[HSE] triclinic KMnPO₄ in P1̄: electronic contribution to the dielectric constant = 2.46, refractive index n = 1.57, birefringence Δn = 0.025, sub-gap reflectivity R = 0.049, high-frequency polarizability α∞ = 8.21 Å³ per formula unit
[r²SCAN+SOC] monoclinic BaGaNbO₅ in C2/c, mobile electrons: Seebeck coefficient at room temperature and a carrier concentration of 1e+18 cm⁻³ = -569 μV K⁻¹, Seebeck coefficient at room temperature and a carrier concentration of 1e+19 cm⁻³ = -374 μV K⁻¹, Seebeck coefficient at room temperature and a carrier concentration of 1e+20 cm⁻³ = -205 μV K⁻¹, Seebeck coefficient at room temperature and a carrier concentration of 1e+21 cm⁻³ = -82 μV K⁻¹
[r²SCAN] monoclinic Pb₂CdUO₆ in P2₁/c: K0 = 62 GPa
[HSE06+SOC] AsTe in P-3m1: intrinsic charge-carrier density (ni, 300 K) = 1.6e+19 cm^-3, intrinsic charge-carrier density (ni, 600 K) = 4.3e+19 cm^-3, intrinsic charge-carrier density (ni, 900 K) = 8e+19 cm^-3
[r²SCAN] Mn3Ir in P21/m: E_form = -0.35 eV per atom
[r²SCAN] NiPd2B in Pmma: modulus of rigidity = 55.0 GPa, elastic modulus = 151 GPa, Poisson's ratio ν = 0.38, mass density = 10.1 g cm⁻³, K = 202 GPa, A^U = 1.5
[HISS] tetragonal PtZnSi₄N₄ in P4₂/mcm: mean atomic volume = 29.0 Å³ per atom
[r²SCAN] tetragonal Sr₂ScNi₃As₄ in P4̄m2: K0 = 85 GPa
[r²SCAN] orthorhombic CaAg₂Au₁₀ in Fmmm: ε2^inter(0.5 eV) = 114, ε2^inter(0.75 eV) = 63, ε2^inter(1 eV) = 42, ε2^inter(1.25 eV) = 23, ε2^inter(1.5 eV) = 15, ε2^inter(2 eV) = 7.6
[r²SCAN] orthorhombic Pd₅Cu₃ in Cmmm (remark: metallic, and in good metals electrons carry most of the heat): K/μ = 3.53, vl = 4.71 km s⁻¹, speed of sound (transverse waves) = 2.13 km s⁻¹, mean sound velocity vm = 2.41 km s⁻¹, Debye temperature TD = 299 K, minimum lattice thermal conductivity = 0.87 W/m·K
[r²SCAN] monoclinic Ni₃Cu₃Te in C2/m: mass density = 8.42 g cm⁻³, ΔE vs. competing phases = 26 meV atom⁻¹, cohesive energy Ec = 4.02 eV per atom, total DOS at the Fermi energy = 0.66 per eV per atom
[Stillinger-Weber (force field)] rhombohedral Cd₃Hg₂Zn₂Se₇ in R3m: min. optical phonon freq. at Γ (imag. as negative) = 23.49 1/cm
[r²SCAN] tetragonal SrCa₁₉ in P4/mmm: worst-axis resistivity scaling figure of merit ρ0 × λ = 17.0 ×10⁻¹⁶ Ω m²
[r²SCAN+D3(BJ)] rhombohedral Be₂Zn₃SSe₄ in R3m: calculated band gap Eg = 2.52 eV
[HSE] tetragonal Sc₅As₄S in I4/m, antimony dopant on an arsenic site, 1 in 16: density of states within about 0.4 eV of the Fermi energy = 0.196 states/eV per atom
[HSE] Si2N2O in Cmc21, C on N's site next to interstitial H (remark: C_N–H_i(-2) is lower with its parts further apart; shallow levels aren't counted): q_min (most negative stable charge) = -2 e
[r²SCAN] tetragonal Zr₄TiRh₅ in P4/mmm: abs. cross section per particle volume (small sphere in water, 400–700 nm) = 15 μm²/μm³, abs. cross section per particle volume (small sphere in water, 700–1350 nm) = 6.2 μm²/μm³
[r²SCAN] CdSb-type ZnAs: highest phonon frequency ω_max = 261 1/cm, mean phonon frequency = 151 1/cm, Debye temperature from the mean lattice vibrational frequency = 289 K, maximum phonon gap = 12 1/cm, vibrational energy at 0 K = 28.0 meV atom⁻¹, gravimetric heat capacity at constant volume (298 K) = 0.338 kJ/(kg K)
[r²SCAN with HSE06 band edges] zincblende BeSe in F4̄3m, selenium vacancy: double donor level (2+/+) above Ev = 1.70 eV, double donor level (2+/+) below Ec = 1.79 eV, donor level (+/0) above Ev = 1.87 eV, donor level (+/0) below Ec = 1.62 eV
[r²SCAN+rVV10] C12H13ClO4 in P-1: principal EFG component Vzz at the Cl site = 33.8 ×10²¹ V/m², chlorine electric field gradient (EFG) asymmetry parameter = 0.11, magnitude of the Cl quadrupole coupling constant = 66.7 MHz, Cl NQR frequency ν_NQR (highest line) = 33.4 MHz
[LDA] In4GaP4As in I-4m2, neutral In vacancy (next to 2 As and 2 P), 30-atom cell: calculated max. energy gap near EF = 0.242 eV, calculated E_LUMO − E_HOMO = 0.000 eV
[r²SCAN] trigonal Hf₃ZrC₂S₂ in P3m1, neutral hafnium vacancy (site 2 of 3), 32-atom cell: density of states within about 0.4 eV of the Fermi energy = 0.221 states/eV per atom
[r²SCAN+U] Ni2Ge3O8 in C2/m: minimum optical phonon frequency at q = 0 = 164 1/cm
[HSE] B1 InSe: density of states within about 0.4 eV of the Fermi energy = 0.406 states/eV per atom